[r²SCAN] monoclinic Sc₂Ni (C2/m, #12): mean Bader charge (Sc) = 1.06 e, mean Bader charge (Ni) = -2.12 e
[r2SCAN+rVV10] rhombohedral K₄Ce₃HfSe₈ (R3̄m, #166): mean Bader charge (K) = 0.79 e, mean Bader charge (Ce) = 1.75 e, mean Bader charge (Hf) = 2.03 e, mean Bader charge (Se) = -1.31 e
[r²SCAN] VNiRuIr (Pmmm): mean Bader charge (V) = 1.28 e, mean Bader charge (Ni) = -0.09 e, mean Bader charge (Ru) = -0.30 e, mean Bader charge (Ir) = -0.90 e
[r²SCAN] La2Au4GaSi3 (P-4m2): mean Bader charge (La) = 1.63 e, mean Bader charge (Au) = -1.14 e, mean Bader charge (Ga) = 0.39 e, mean Bader charge (Si) = 0.31 e